First-principles data

At the DFT-r2SCAN level, rock salt GeTh shows a calculated VBM–CBM gap of 0.00 eV.